Formula & Space group & Functional & Spin splitting of the valence band [meV] & Valence-band spin-splitting coefficient α [eV Å] & Conduction band spin-splitting energy [meV] & k-linear conduction-band spin-splitting coefficient [eV Å] \\
\hline
ThB2O5 & C2/c & r2SCAN + SOC & 0.00 & 0.00 & 0.00 & 0.00 \\